formula	symmetry	functional	electron-phonon interaction constant λel-ph	relative contribution of the three lowest phonon branches to λ [%]	superconducting critical temperature Tc [K]	anisotropic Tc [K]	phonon-enhanced Sommerfeld coefficient [mJ/(K² mol of formula units)]	spin-summed Fermi-level DOS [per eV per atom]	lab value
Hf2InC MAX phase	P6_3/mmc	PBEsol+SOC	0.16	15	0.00	0.00	2.7	0.25	Sommerfeld coefficient = 3.4 mJ/(mol K²) (211 MAX phase, low-temperature heat capacity)
Ni3B	Pnma	r2SCAN	0.20	15	0.00	0.00	7.1	0.63	Sommerfeld coefficient = 11.2 mJ/(mol K²) (single crystal)
LaRu2Si2	I4/mmm	r2SCAN	0.25	31	0.00	0.00	5.3	0.36	Sommerfeld coefficient = 6.5 mJ/(mol K²) (ThCr2Si2 type)